CdCsP$_3$O$_9$ (space group Pnma), In incorporated on the Cd sublattice
functional: DD-RSH-CAM
transition level (+1/−1) above E$_v$: 7.31 eV
transition level (+1/−1) below E$_c$: 2.25 eV

spinel Sn$_3$N$_4$ (space group Fd$\bar{3}$m), N antisite on the Sn site, Wyck. 8a, frac. coords. 0.12 0.12 0.12
functional: HSE06
remark: further charges may be stable
donor level (+1/0) above E$_v$: 1.64 eV
donor level (+1/0) below E$_c$: 0.00 eV

InAl4Sb5 (space group Imm2), Mg on Al's site, site 4d at 0 0.2 0.0
functional: r²SCAN+rVV10 with HSE06 band edges
acceptor level (0/−1) above E$_v$: 0.03 eV
acceptor level (0/−1) below E$_c$: 1.57 eV

orthorhombic YF$_3$, Ca incorporated on the Y sublattice
functional: r²SCAN with HSE06 band edges
remark: further charges may be stable
acceptor level (0/−1) above E$_v$: 2.19 eV
acceptor level (0/−1) below E$_c$: 8.07 eV